Simulation summary

Formula & Space group & System & Functional & Result \\
\hline
ZrScCSe & P6$_{3}$mc & - & r²SCAN & 400–700 nm absorption cross section per volume of a sphere in water in the small-particle limit 13 μm²/μm³; 700–1350 nm absorption cross section per volume of a sphere in water in the small-particle limit 7.3 μm²/μm³ \\
CuZnF4 & C2/c & (010) surface, ending in 4 F over Zn & r²SCAN & mean in-plane tensile surface stress 0.4 N/m \\